Simulation summary

r2SCAN + SOC gives VLaN3 (space group P1, no. 1) a valence-band spin splitting of 9 meV and a magnitude of the conduction-band spin splitting of 17 meV. r2SCAN + SOC gives K4CaSi3O9 (space group Ama2) a valence-band spin splitting of 1 meV and a magnitude of the conduction-band spin splitting of 0.00 meV. r2SCAN + SOC predicts that Ba2H3I (space group P-3m1, no. 164) has a valence-band spin splitting of 0.00 meV, a valence-band spin-splitting coefficient α of 0.00 eV Å, a magnitude of the conduction-band spin splitting of 0.00 meV and a coefficient α of the linear-in-k spin splitting in the conduction band of 0.00 eV Å. r2SCAN + SOC predicts that LiLaMo2O8 (space group I-4) has a valence-band spin splitting of 0.00 meV and a magnitude of the conduction-band spin splitting of 0.00 meV. r2SCAN + SOC gives BaS4O13 (space group C2/c, no. 15) a valence-band spin splitting of 0.00 meV, a valence-band spin-splitting coefficient α of 0.00 eV Å, a magnitude of the conduction-band spin splitting of 0.00 meV and a coefficient α of the linear-in-k spin splitting in the conduction band of 0.00 eV Å. r2SCAN + SOC gives C14H12N2O4 (space group P-1, no. 2) a valence-band spin splitting of 0.00 meV, a valence-band spin-splitting coefficient α of 0.00 eV Å, a magnitude of the conduction-band spin splitting of 0.00 meV and a coefficient α of the linear-in-k spin splitting in the conduction band of 0.00 eV Å. r2SCAN + SOC predicts that TaON (space group I41md) has a valence-band spin splitting of 2 meV, a magnitude of the conduction-band spin splitting of 11 meV and a coefficient α of the linear-in-k spin splitting in the conduction band of 0.31 eV Å. r2SCAN + SOC gives C12H4Br4O2 (space group P21/c, no. 14) a valence-band spin splitting of 0.00 meV, a valence-band spin-splitting coefficient α of 0.00 eV Å, a magnitude of the conduction-band spin splitting of 0.00 meV and a coefficient α of the linear-in-k spin splitting in the conduction band of 0.00 eV Å. r2SCAN + SOC gives TaGaBaO5 (space group C2/c, no. 15) a valence-band spin splitting of 0.00 meV, a valence-band spin-splitting coefficient α of 0.00 eV Å, a magnitude of the conduction-band spin splitting of 0.00 meV and a coefficient α of the linear-in-k spin splitting in the conduction band of 0.00 eV Å. r2SCAN + SOC predicts that α-lead tetragermanate has a valence-band spin splitting of 12 meV, a magnitude of the conduction-band spin splitting of 0.00 meV and a coefficient α of the linear-in-k spin splitting in the conduction band of 0.05 eV Å. r2SCAN + SOC predicts that Cs2LiGaF6 (space group P-3m1) has a valence-band spin splitting of 0.00 meV, a valence-band spin-splitting coefficient α of 0.00 eV Å, a magnitude of the conduction-band spin splitting of 0.00 meV and a coefficient α of the linear-in-k spin splitting in the conduction band of 0.00 eV Å. r2SCAN + SOC predicts that Sr9As4S15 (space group R3m) has a valence-band spin splitting of 0.00 meV and a magnitude of the conduction-band spin splitting of 0.00 meV. r2SCAN + SOC predicts that C18H14Cl2OTi (space group P-1, no. 2) has a valence-band spin splitting of 0.00 meV, a valence-band spin-splitting coefficient α of 0.00 eV Å, a magnitude of the conduction-band spin splitting of 0.00 meV and a coefficient α of the linear-in-k spin splitting in the conduction band of 0.00 eV Å. r2SCAN + SOC gives MgGeF4 (space group C2, no. 5) a valence-band spin splitting of 0.00 meV and a magnitude of the conduction-band spin splitting of 0.00 meV. r2SCAN + SOC gives C15H16AgN3O3S (space group P-1, no. 2) a valence-band spin splitting of 0.00 meV, a valence-band spin-splitting coefficient α of 0.00 eV Å, a magnitude of the conduction-band spin splitting of 0.00 meV and a coefficient α of the linear-in-k spin splitting in the conduction band of 0.00 eV Å. r2SCAN + SOC predicts that C10H16N6O6 (space group P21/c) has a valence-band spin splitting of 0.00 meV, a valence-band spin-splitting coefficient α of 0.00 eV Å, a magnitude of the conduction-band spin splitting of 0.00 meV and a coefficient α of the linear-in-k spin splitting in the conduction band of 0.00 eV Å.